Computed values

Formula, Space group, Functional, Result
AgSi₂₃, Pm-3n, r2SCAN, average Bader volume per Ag atom 20.5 Å3; average Bader volume per Si atom 21.2 Å3
La2AuTe, R-3m, r2SCAN+rVV10, average Bader volume per La atom 24.1 Å3; average Bader volume per Au atom 38.2 Å3; average Bader volume per Te atom 41.9 Å3
La₂Rh₄SnGe₃, P-4m2, r2SCAN, average Bader volume per La atom 21.0 Å3; average Bader volume per Rh atom 20.4 Å3; average Bader volume per Sn atom 18.9 Å3; average Bader volume per Ge atom 16.9 Å3
RhPt₄Zn₅, P4/mmm, r2SCAN, average Bader volume per Rh atom 16.2 Å3; average Bader volume per Pt atom 18.3 Å3; average Bader volume per Zn atom 10.0 Å3